CdI2-type SiS2 [P-3m1] by r2SCAN+rVV10 → net moment 0.00 μB/formula unit
Ba4Pb2Mg11F34 [P-1] by r2SCAN meta-GGA → magnetic moment 0.00 μB per formula unit
Ru2IrO7 [P21/c] by r2SCAN+rVV10 → net magnetisation 0.00 μB per formula unit
Co2GaO3F [Pnma] by r2SCAN meta-GGA (remark: another spin order may be lower) → magnetic moment 6.00 μB/formula unit
Fe3Co [Pmmn] by r2SCAN meta-GGA (remark: doubtful: it relaxed to a cell whose proportions differ from the given one's by over 8%; another spin order may be lower) → magnetic moment per formula unit 10.11 μB
CoAl(BO3)2 [P21/c] by r2SCAN meta-GGA → net magnetic moment 0.00 μB per formula unit
Ru3Cu2 [P-3m1] by DFT (PBE) (remark: another spin order may be lower) → magnetic moment per formula unit 0.97 μB
SbTe3 [Cmcm] by r2SCAN+D4 → magnetic moment 0.00 μB/formula unit
Sr6Pd3P5 [Cm] by r2SCAN meta-GGA → magnetic moment 0.00 μB/formula unit
SrBeWO5 [C2/c] by r2SCAN+U → net magnetisation 0.00 μB per formula unit
Ir2AsO5 [C2/m] by r2SCAN+rVV10 (remark: the magnetic order is undecided) → total spin moment 0.05 μB per formula unit
LiCu4Mg5(SO4)5F5 [P-1] by r2SCAN meta-GGA → magnetic moment 0.00 μB/formula unit
Ti3MoAlCo [Amm2] by DFT (PBEsol) → net magnetic moment 0.18 μB per formula unit
LiMn3Ti2O10 [P1] by r2SCAN+U → total magnetic moment 0.00 μB/formula unit
BeSiO3 [Ama2] by r2SCAN meta-GGA → net moment 0.00 μB/formula unit
CsTl4F5 [P21/m] by r2SCAN meta-GGA → total magnetic moment per formula unit 0.00 μB
cubic perovskite CsHgF3 by r2SCAN+rVV10 → net magnetic moment 0.00 μB/formula unit
Heusler Ni2MnSn [Fm-3m] by DFT (PBE) → total magnetic moment per formula unit 4.09 μB
CsClF [I4/mmm] by r2SCAN meta-GGA → magnetic moment per formula unit 0.00 μB
hexagonal Mn3Sn [P63/mmc] by r2SCAN meta-GGA → total spin moment 0.00 μB per formula unit
LaMnGa [P4/nmm] by DFT (PBEsol) (remark: not the ground state) → net moment 2.46 μB/formula unit
Ra2MnIF5 [Immm] by HSE06 hybrid DFT → net magnetisation 0.00 μB per formula unit
Tl5Nb2S4Cl9 [Immm] by r2SCAN+rVV10 → net magnetisation 0.00 μB per formula unit
AgHg2AlTe4 [I-42m] by r2SCAN+rVV10 → total spin moment 0.00 μB/formula unit